Simulation summary

BaSrZn₂O₂S₂ in Amm2 was studied in optB88-vdW, where its cell volume V (16 atoms) equals 303.5 Å³. Within PET-OMat-S (machine-learned potential), calcium hydride (CaH₂) in P4₂/mnm is found to have a cell volume V (Z = 2) of 95.06 Å³.